Simulation summary

1. SnZnCu2Se3S (space group P1, no. 1): HSE06 calculated electronic band gap 1.02 eV [measured: Cu2ZnSn(S0.25Se0.75)4 (alloy, kesterite, I-4): optical gap 1.1 eV (film, solar cell absorber, S/(S+Se) ratio by EDS, external quantum efficiency)]
2. WPtGe2 (space group Fm-3m): PBE (remark: without LO-TO splitting) highest-frequency Γ mode without LO–TO splitting 187 cm⁻¹
3. bismuth iridium telluride BiIrTe (space group P213, no. 198): r2SCAN (remark: without LO-TO splitting) highest-frequency Γ mode without LO–TO splitting 182 cm⁻¹
4. LiBH4 (space group I-4, no. 82): HSE06 calculated electronic band gap 7.26 eV
5. TiWO5 (space group Cc): PBE+U electron effective mass 1.32 m₀
6. stishovite (SiO2) (space group P42/mnm, no. 136), (210) facet: r²SCAN+rVV10 surface energy σ 1.99 J m-2 [measured: SiO2 (amorphous): mean surface energy 0.26 J/m² (296 K, total surface energy (enthalpy), heat of solution)]
7. NiAs-type VTe: r2SCAN net magnetization 0.00 μB/atom
8. zinc blende BeS (space group F-43m, no. 216): PBE hole effective mass m_h* harmonically averaged over directions 0.467 m₀
9. LaRuN2 (space group P4/mmm): PBEsol electron-phonon-coupling-weighted log-average phonon energy 19.7 meV, defect-free London length λ_L 42 nm, superconducting coherence length in the clean limit 243 nm, relative width of the superconducting gap distribution on the Fermi surface 144 %, λ_ep⟨(ħω)²⟩ 620 meV²
10. ScSn3Cl9 (space group R-3): r²SCAN, of the electrons alone, at long wavelengths n_max − n_min 0.092, refractive index n 2.023
11. Nb9O18I10 (space group C2/m, no. 12): HSE06 calculated minimum direct band gap 1.39 eV
12. LiScC2N4 (space group C2/m, no. 12): HSE06 ΔH_f -0.75 eV/atom